Calculations on CoPa2O6 (space group C2/c) with r2SCAN+U yield a volume of the unit cell of 450.7 Å³ and a number of atoms in the cell of 36.